First-principles data

[r2SCAN] NaAsTe2 (space group R-3m), temperature: 300, carriers: holes, doping: 19: mobility of holes at 300 K by AMSET along the second-best axis = 33 cm²/(V s), holes' deformation potential = 2.3 eV, electronic permittivity, as AMSET was given it = 16.9